[PBEsol] Ca2SnP2 [Cmc21]: cell volume V (Z = 4) = 472.8 Å³, volume per atom = 23.64 Å³
[GFN1-xTB (tight binding)] Ga4P3As [Amm2]: volume of the conventional unit cell = 365.2 Å³, number of formula units Z = 2
[SevenNet-0 (machine-learned potential)] InAlN2 [R-3m]: volume of the conventional unit cell (hexagonal axes) = 129.2 Å³, number of formula units Z = 3
[HSE06] CaNiMnGe2 [I-4m2, tetragonal]: cell volume = 179.2 Å³, number of formula units Z = 2, volume per atom = 17.92 Å³
[r2SCAN] YGaO3 [R-3c, rhombohedral]: unit-cell volume (hexagonal axes) = 328.7 Å³, number of atoms in the cell = 30, volume per atom = 10.96 Å³
[r2SCAN] Dy2MgSi2 [P4/mbm]: conventional cell volume (10 atoms) = 215.3 Å³
[PBE] ferroelectric lithium metatantalate [R3c, rhombohedral]: unit cell volume (hexagonal axes, Z = 6) = 326.4 Å³, volume per atom = 10.88 Å³
[PBEsol] moncheite (platinum ditelluride): cell volume = 72.29 Å³, number of atoms in the cell = 3
[HSE06] Mg2AlNbO6 [I4/m, tetragonal]: volume of the unit cell (Z = 2) = 203.9 Å³, volume per atom = 10.20 Å³
[PBE] SrAl2HfO6 [P4/mmm, tetragonal]: cell volume V = 102.2 Å³, number of formula units Z = 1
[HSE06] AuScO2 [R-3m]: unit cell volume (hexagonal axes, Z = 3) = 165.8 Å³
[PBEsol] ordered Cs0.5Rb1.5PdH4 [P-4, tetragonal]: volume of the unit cell = 296.7 Å³, number of atoms in the cell = 14
[HISS] VMnGa2 [F-43m] (remark: doubtful: a missing or small moment may come from starting with too little spin, or none): conventional cell volume (Z = 4) = 198.9 Å³
[r2SCAN] ordered Ta0.5Nb2.5W2Al [I4mm, tetragonal]: cell volume = 404.3 Å³, number of atoms in the cell = 24
[r2SCAN] defect chalcopyrite CdAl2S4 [I-4]: unit cell volume = 317.7 Å³, number of atoms in the cell = 14
[r²SCAN+SOC] In5P2AsBi2 [R3m, rhombohedral]: unit cell volume (hexagonal axes) = 933.5 Å³, number of atoms in the cell = 30